DFT results

Calculations on Cs4CrS4 (space group R3c) with DFT (PBE) yield a magnetic moment of 2.00 μB per formula unit. With SCAN, we obtain for FeCoB2 (space group I-4m2) a magnetic moment of 1.85 μB per formula unit. With DFT-LDA, we obtain for Ge2V2Te5 (space group P-3m1) (remark: another spin order may be lower) a magnetic moment of 4.09 μB per formula unit. Calculations on CaCrNpO6 (space group C2/c) with DFT (r2SCAN) yield a magnetic moment of 3.00 μB per formula unit. With DFT (r2SCAN), we obtain for Ni2GaSi (space group P-6m2) a magnetic moment of 0.00 μB per formula unit. Calculations on CdMnSe2 (space group Pmm2) with PBE0 (remark: not the ground state) yield a magnetic moment of 5.0 μB per formula unit. Calculations on LaCe2In2 (space group Imm2) with DFT (PBEsol) (remark: another spin order may be lower) yield a magnetic moment of 1.28 μB per formula unit. With r2SCAN+U, we obtain for NiFe4Ti3O12 (space group P1) (remark: the magnetic order is undecided) a magnetic moment of 16.0 μB per formula unit. With DFT (r2SCAN), we obtain for CuTaO3 (space group P-1) a magnetic moment of 0.00 μB per formula unit. With r2SCAN+rVV10, we obtain for Hg2MnTa2Se6 (space group C2/m) a magnetic moment of 0.00 μB per formula unit. Calculations on FeNbO2Se2 (space group P2/m) with rev-vdW-DF2 (remark: another spin order may be lower) yield a magnetic moment of 3.08 μB per formula unit. With DFT (r2SCAN), we obtain for Ba5Bi2O2 (space group Pnma) a magnetic moment of 0.00 μB per formula unit. Calculations on Mn5Pt3 (space group P4/mmm) with DFT (PBEsol) (remark: doubtful; another spin order may be lower) yield a magnetic moment of 10.46 μB per formula unit. With BLYP, we obtain for ScHfCo2 (space group Fm-3m) a magnetic moment of 1.04 μB per formula unit. Calculations on Ca3(PO4)2 (space group R-3) with DFT (r2SCAN) yield a magnetic moment of 0.00 μB per formula unit. With DFT (r2SCAN), we obtain for Cu48Sn15Sb (space group Fmm2) a magnetic moment of 0.00 μB per formula unit. With DFT (r2SCAN), we obtain for LiSbP2Se6 (space group R-3) a magnetic moment of 0.00 μB per formula unit. Calculations on Hf2V3N5 (space group C2/m) with DFT (r2SCAN) yield a magnetic moment of 0.00 μB per formula unit. With DFT (r2SCAN), we obtain for PmRu2P2 (space group I4/mmm) (remark: 4f moments left out) a magnetic moment of 0.00 μB per formula unit. Calculations on Fe3Pt6MnNi2 (space group C2/m) with PBEsol+SOC (remark: not the ground state) yield a magnetic moment of 15.60 μB per formula unit. Calculations on BaCaMn8As4 (space group P2/m) with DFT (PBEsol) (remark: doubtful: the cells may be in different spin or electronic states, so their differences needn't come from the stated change; another spin order may be lower) yield a magnetic moment of 7.29 μB per formula unit. Calculations on Lu2PtB3C3Bi (space group R3) with DFT (r2SCAN) yield a magnetic moment of 0.00 μB per formula unit. Calculations on MgZrNiPt (space group F-43m) with DFT (r2SCAN) yield a magnetic moment of 0.00 μB per formula unit. With r2SCAN+rVV10, we obtain for Bi16RhGe16Te47 (space group P1) a magnetic moment of 0.00 μB per formula unit.